crystal	symmetry	theory	remark	result
ReAuGa2	Pmma	DFT-r2SCAN	doubtful: it relaxed to a cell whose proportions differ from the given one's by over 8%	unit-cell volume (8 atoms) 128.3 Å³
ScRhGe	Pnma	r2SCAN+rVV10	-	unit-cell volume (Z = 4) 197.8 Å³; volume per atom 16.48 Å³
SrLaTiN3	C2/c	HSEsol	-	cell volume V (Z = 8) 772.3 Å³
ZrFeIr3Pt	I4/mmm	DFT-r2SCAN	-	conventional cell volume 358.3 Å³; number of formula units Z 4